Calculated properties

## YZr₂B₆ (space group P6/mmm)
r2SCAN+rVV10 results
cell volume: 97.30 Å³
number of formula units Z: 1

## cesium aluminate (space group Fd3̄m)
GGA-PBEsol results
cell volume (32 atoms): 535.5 Å³

## Sn₂SSe₃ (space group P3m1)
PBE+D3(BJ) results
cell volume: 141.6 Å³
number of formula units Z: 1

## Co3ZnGa2 (space group P4/mmm)
GGA-PBEsol results
cell volume: 68.28 Å³
number of atoms in the cell: 6

## CaYP₂ (space group R3̄m)
r²SCAN results
cell volume (hexagonal axes, Z = 3): 287.0 Å³

## Sr3Tm2O6 (space group R-3c)
HSE06 results
cell volume (hexagonal axes, 66 atoms): 1024 Å³

## Rb2PtSi2 (space group P-3m1)
WC results
cell volume: 199.6 Å³
number of formula units Z: 1

## Ti₂Al₂C₃ (space group C2/m)
OFR2 results
cell volume (14 atoms): 157.6 Å³
volume per atom: 11.25 Å³

## Nb2PdSn2 (space group Pmna)
r²SCAN results
cell volume: 1578 Å³
number of formula units Z: 16

## ZnInAlTe₄ (space group I4̄)
optB88-vdW results
cell volume: 461.2 Å³
number of formula units Z: 2

## CsAlSe₂ (space group Ama2)
GGA-PBEsol results
cell volume: 594.7 Å³
number of formula units Z: 4

## ordered Ge₀.₁Si₀.₉ (space group R3m)
GGA-PBEsol results
cell volume (hexagonal axes): 609.0 Å³
number of atoms in the cell: 30

## CrCo₂Ni₆ (space group Fmmm)
r²SCAN results
cell volume (Z = 4): 388.1 Å³

## Cu₃Al₅ (space group Cmm2)
PET-MAD-S 1.6 (machine-learned potential) results
cell volume (16 atoms): 223.1 Å³
volume per atom: 13.94 Å³

## MgGeAs₂O₈ (space group C2/m)
r2SCAN+rVV10 results
cell volume (24 atoms): 265.7 Å³
volume per atom: 11.07 Å³

## Pb₂TeS (space group P4/mmm)
PET-MAD-S 1.6 (machine-learned potential) results
cell volume: 124.5 Å³
number of formula units Z: 1
volume per atom: 31.14 Å³

## In₂Nb₃F₉ (space group C2/m)
r²SCAN results
cell volume: 983.9 Å³
number of formula units Z: 4

## Rh₅Pb₃ (space group Cmmm)
HSE06 results
cell volume: 270.1 Å³
number of atoms in the cell: 16

## ordered ZrTe₀.₂₅S₀.₂₅Se₁.₅ (space group Pm)
r2SCAN+D3(BJ) results
cell volume: 316.5 Å³
number of atoms in the cell: 12

## GaAlO3 (space group R-3)
GGA-PBEsol results
cell volume (hexagonal axes, Z = 6): 274.2 Å³

## YUF₆ (space group Fm3̄m)
r2SCAN+U results
cell volume: 734.4 Å³
number of atoms in the cell: 32

## CuAsTe (space group Pnma)
GGA-PBEsol results
cell volume (Z = 4): 289.6 Å³
volume per atom: 24.13 Å³

## SrAuAs (space group P6₃/mmc)
r²SCAN results
cell volume (Z = 2): 148.9 Å³
volume per atom: 24.82 Å³

## K₃InP₂ (space group Ibam)
HSE06 results
cell volume: 760.6 Å³
number of formula units Z: 4